DFT results

## RbMgInF4 (space group I4mm)
TASK results
electron effective mass m*: 0.64 m0